Computed values

compound	symmetry	functional	volume per atom [Å3/atom]
Ca₂UP₂O₁₀	C2/m	PBEsol	12.8
C₂₄H₂₆N₄Ni₂O₁₆	P-1	r2SCAN+rVV10	9.4
MnFe₇	Im-3m	MEAM (force field)	11.8
HfNbSn	I4mm	r²SCAN	20.3